With r²SCAN+rVV10, we obtain for WTa2Bi2Cs2O12 (C2/m) a total spin moment per formula unit of 0.00 μB. With r²SCAN, we obtain for Ni7Co12Li2 (P2/m) (remark: the magnetic order is undecided) a magnetic moment of 25.71 μB per formula unit. With PBE+U, we obtain for AlFeMg3O6 (R3m) a net moment of 0.00 μB per formula unit. With r²SCAN, we obtain for Cu2Pd8Fe (C2/m) a net magnetic moment of 5.57 μB/formula unit. With r²SCAN, we obtain for In2Hf5B8 (P-6m2) a magnetic moment of 0.00 μB/formula unit. With r²SCAN, we obtain for Li3Ni4Al2 (P-3m1) a net magnetic moment of 0.00 μB per formula unit. Calculations on K2HfF6 (Fm-3m) with r²SCAN+rVV10 yield a total magnetic moment of 0.00 μB per formula unit. Calculations on C15 YFe2 (Fd-3m) with rev-vdW-DF2 yield a magnetic moment of 2.93 μB per formula unit. Calculations on RhTi3 (Fm-3m) with r²SCAN-L (remark: not the ground state; doubtful: the cells may be in different spin or electronic states, so their differences needn't come from the stated change) yield a net moment of 2.83 μB per formula unit. Calculations on SnZr2GeTe2 (P4/nmm) with r²SCAN yield a net moment per formula unit of 0.00 μB. Calculations on Cu3PSe3S (Pmn21) with r²SCAN yield a net moment of 0.00 μB per formula unit. With r²SCAN+U, we obtain for V4Al3NiO16 (P1) (remark: the magnetic order is undecided) a magnetic moment of 0.33 μB/formula unit. With r²SCAN, we obtain for AlP (Pm-3n) a magnetic moment per formula unit of 0.00 μB. With r²SCAN, we obtain for Zn2Pd9Co (P4/mmm) a total spin moment of 0.00 μB per formula unit. With r²SCAN+rVV10, we obtain for SrBaI4 (P2_12_12_1) a total spin moment of 0.00 μB/formula unit. Calculations on FeBeB (Pnma) with r²SCAN yield a total spin moment per formula unit of 0.00 μB. With r²SCAN, we obtain for Al2Sr2SiO7 (P2_1) a magnetic moment of 0.00 μB per formula unit. With r²SCAN, we obtain for MnNi4Zn3 (R-3m) a net magnetic moment of 5.40 μB per formula unit. With r²SCAN, we obtain for BiLu2Ba3Li3O9 (C222_1) a total spin moment of 0.00 μB/formula unit. Calculations on Na2TlMoF6 (P21/c) with r²SCAN+U yield a total magnetic moment per formula unit of 3.0 μB. Calculations on HfTiVSe6 (Cm) with r²SCAN+D3(BJ) (remark: another spin order may be lower) yield a magnetic moment of 1.30 μB/formula unit. Calculations on VTe2 (R3m) with PBEsol+SOC (remark: other calculations of this phase find no net moment) yield a magnetic moment of 0.87 μB/formula unit. With r²SCAN, we obtain for BeF2 (Cmcm) a net moment of 0.00 μB per formula unit. With r²SCAN, we obtain for Cu2Sb-type AlMnGe (P4/nmm) a total spin moment per formula unit of 2.15 μB.